1. Co<sub>3</sub>Pt<sub>5</sub> [P4/mmm, #123]: r2SCAN with spin–orbit coupling spin magnetization μ₀M 0.84 T
2. Fe<sub>2</sub>Pd<sub>5</sub>Au<sub>2</sub> [C2/m, #12]: r2SCAN with spin–orbit coupling spin magnetization μ₀M 0.70 T